First-principles data

* KMgP in P4/nmm: r²SCAN Fröhlich coupling constant for electrons 0.89, electron Fröhlich polaron binding energy E_pol 30.4 meV, Fröhlich hole–LO-phonon coupling constant α 2.13, large-polaron binding energy E_p (holes) 72.4 meV, ⟨ħω_LO⟩ 34 meV, high-frequency relative permittivity used in polaron modelling 5.34